[SCAN0] NaCeS2 in R-3m: largest spin moment on one atom = 0.992 μB
[PBEsol+SOC] orthorhombic CuGeO3 in Pmma, +1% biaxial strain in the (001) plane, other dimensions held (remark: not the ground state): largest spin moment on one atom = 0.612 μB, largest orbital moment on one atom, in size = 0.059 μB
[optPBE-vdW] Y6IrO12 in R-3, +1.5% uniaxial strain along [0001]: largest spin moment on one atom = 1.566 μB
[DFT-r2SCAN] NpSeO₅, isolated sheet: largest spin moment on one atom = 0.768 μB